{"formula": "trigonal Ba3ScTi2O9 (barium scandium titanium oxide)", "sg": "P-3m1", "xc": "r2SCAN meta-GGA", "remark": "doubtful", "total spin moment [μB/formula unit]": 0.99}